Simulation summary

RuFe2ZnC [P4/mmm], at 15 GPa; LDA+SOC; net magnetization: 0.53 μ_B/atom
γ-Si3N4 [Fd-3m], Cr on Si's site, site 8a at 0.12 0.12 0.12; r2SCAN with HSE06 band edges; E(2+/+) - E$_{VBM}$: 1.10 eV; E$_{CBM}$ - E(2+/+): 3.65 eV; E(+/0) - E$_{VBM}$: 1.25 eV; donor ionization energy (+/0): 3.50 eV; acceptor ionization energy (0/-): 3.35 eV; E$_{CBM}$ - E(0/-): 1.40 eV
Mg2CuGe [P21/m]; r2SCAN; ε$_1$ at 633 nm: 2.0; imaginary permittivity ε″ at 633 nm: 20
PtCuIn$_4$ [P4/mmm]; r2SCAN; ρ × λ (worst axis): 13.1 ×10⁻¹⁶ Ω m²
Mg$_5$In [Amm2], (1 0 0) slab, 8.1 Å film; SevenNet-0 (machine-learned potential); surface energy: 0.55 J m⁻²
NbNi9In2 [P4/mmm]; r2SCAN; per-atom electron population of the occupied Nb(4d) states: 4.4; band center ε_4d − E$_F$ of occupied Nb states: -3.40 eV; per-atom electron population of the occupied Ni(3d) states: 8.9; band center ε_3d − E$_F$ of occupied Ni states: -1.81 eV; per-atom electron population of the occupied In(5s) states: 1.3; band center ε_5s − E$_F$ of occupied In states: -6.67 eV
BaNi(SeO$_3$)$_2$ [C2/c]; r2SCAN+U; mean vibrational wavenumber of the Ba sublattice: 93 cm⁻¹; mean vibrational wavenumber of the Ni sublattice: 196 cm⁻¹; mean vibrational wavenumber of the Se sublattice: 264 cm⁻¹; mean vibrational wavenumber of the O sublattice: 424 cm⁻¹
YTeBr [Pmmn], +2% biaxial strain in the (001) plane, other dimensions held; HSE06+D3; theoretical lowest direct bandgap: 2.412 eV; total energy per atom referenced to zero strain: 7.132 meV atom⁻¹; mean biaxial stress (tension positive): 1.592 GPa
YCo$_2$RhB [P4/mmm]; r2SCAN; ρ$_{calc}$: 7.97 g/cm^3
Mn$_2$GeSe$_4$ [I$\bar{4}$2m], at 300 K; r2SCAN+rVV10; lattice thermal conductivity κ$_L$ of an individual 100 nm crystallite along the a axis: 1.8 W/mK; lattice thermal conductivity along the b axis within a single 100 nm grain: 1.8 W/mK; intragrain lattice thermal conductivity along c for a grain size of 100 nm: 3.3 W/mK
CsCd4As3 [P4/mmm]; r2SCAN+rVV10; mean Cs Bader volume: 38.1 Å³; mean Cd Bader volume: 21.5 Å³; mean As Bader volume: 31.4 Å³
U3Cu3Sn4 [I-43d]; r2SCAN; average volume per atom: 22.2 Å³/atom
ThRh$_2$B$_2$C [I4/mmm]; r2SCAN; resistivity ρ$_a$ at room temperature: 14 μΩ·cm; ρ (I ∥ c) at room temperature: 12 μΩ·cm
Sn$_3$Te$_2$Se [Pnma], temperature: 900, bands: hse06, carriers: holes, doping: 19; AMSET without the carriers' screening of phonons (r2SCAN's bands fitted to HSE06's, with spin-orbit coupling); relative contribution of polar optical phonons to hole scattering in the pure crystal at 900 K: 94 %; Fröhlich scattering rate for holes in the pristine material at 900 K: 106.5 per ps; p-type Seebeck coefficient S (10¹⁹ cm⁻³, 900 K, AMSET): 209 uV/K
Ca$_3$Ni$_2$O$_7$ [Cmc2$_1$], (1 0 0) slab, terminated by O over Ca; r2SCAN; half the trace of the surface stress tensor (tensile positive): 1.6 N/m
RbAg$_2$TaS$_4$ [Ama2]; r2SCAN; E$_g$ (r2SCAN, no SOC): 2.39 eV
Y$_3$Mg$_3$PdCu$_2$ [P$\bar{6}$2m]; r2SCAN; superconducting pairing gap: 0.19 meV; relative spread of the superconducting gap: 32 %; λ$_L$: 66 nm; ξ: 250 nm; electronic specific heat coefficient γ including electron-phonon enhancement: 30 mJ/(K² mol of formula units); spin-summed Fermi-level DOS: 0.92 per eV per atom
spinel zinc gallate [Fd$\bar{3}$m]; r2SCAN; slope of the VB edge energy vs. temperature at room temperature in a fixed cell: 0.25 meV/K; zero-point shift ΔE$_{VBM}$ without lattice expansion: 254 meV; VB edge energy shift ΔE$_v$ at room temperature excluding lattice expansion: 288 meV
monoclinic HfO2 [P21/c], Lu on Hf's site next to a vacancy of O; PBE0 (remark: at or just beyond a band edge in HSE06); E(2-/3-) - E$_{VBM}$: 6.19 eV; E$_{CBM}$ - E(2-/3-): 0.26 eV
BaMgBiH [P4/nmm], (100) surface, 7.1 Å film; r2SCAN; E$_{vac}$ − E$_{CBM}$: 2.62 eV
KNb$_3$O$_6$(TeO$_3$)$_2$ [Pbcm]; r2SCAN; mean K Bader volume: 20.2 Å³; mean Nb Bader volume: 9.2 Å³; mean Te Bader volume: 18.2 Å³; mean O Bader volume: 14.8 Å³
Nb$_4$N$_5$(001) grown on RuGe(100); r2SCAN+rVV10; shortest distance across the interface: 2.01 Å; interfacial dipole: -1.62 eV
LuVBiO [Pmma]; PBEsol; highest Gamma-point phonon wavenumber of the calculated cell: 572.1 cm⁻¹; maximum spin magnetic moment on a single atom: 1.854 Bohr magnetons
NaTiWFe$_2$AsTe$_2$ [P3m1], temperature: 300; Boltzmann equation in PET-MAD, on a structure that the potential relaxed and DFT didn't; proportion of lattice thermal conductivity due to interband phonon tunnelling at room temperature (Boltzmann transport, machine-learned interatomic potential): 2.27 %; relative contribution of four-phonon processes to the scattering of heat-carrying modes at room temperature, from the Boltzmann transport equation with a machine-learned potential: 5.8 %; phonon mean free path at 50% cumulative lattice thermal conductivity at room temperature (BTE, machine-learning potential): 23.3 nm; lattice contribution to the a-axis thermal conductivity at room temperature (MLFF + BTE): 6.11 W/mK; lattice thermal conductivity κ$_b$ at room temperature from BTE calculations with an ML potential: 6.11 W/mK; lattice thermal conductivity κ$_L$ in the c direction at room temperature from the phonon BTE with a machine learning interatomic potential: 0.90 W/mK
SbNO [Cc], +1% biaxial strain in the (001) plane, other dimensions held; PBEsol; low-frequency dielectric constant: 8.0
Ba$_{11}$Sr$_4$ [P4$_2$/mnm]; r2SCAN; mean Ba Bader volume: 62.8 Å³; mean Sr Bader volume: 72.2 Å³
LiCaBi [Pnma], (2 1 0) slab; r2SCAN; surface energy: 0.61 J m⁻²
Ba5Mg4Au4 [I4/m]; r2SCAN; imaginary part of the dielectric constant due to interband transitions at 3 eV: 5.6; imaginary part of the dielectric constant due to interband transitions at 5 eV: 4.8
Nb$_4$Rh [Fmmm]; r2SCAN; V$_{zz}$(Rh): -8.33 ×10²¹ V/m²; rhodium electric field gradient (EFG) asymmetry parameter: 0.40
Ca6Se5 [C2/m]; r2SCAN+rVV10 (remark: without LO-TO splitting); highest-frequency Γ mode without LO–TO splitting: 250 cm⁻¹
Ti10TaNb [C2/m], +2.4% biaxial strain in the (001) plane; PBEsol; density of electronic states g(E) within roughly 0.4 eV on either side of the Fermi level: 1.589 states/eV per atom; total energy per atom referenced to zero strain: 2.745 meV atom⁻¹; mean biaxial stress (tension positive): 1.069 GPa
Bi2NiSbO8 [Cmmm]; r2SCAN+U; density of states at the Fermi level: 0.13 per eV per atom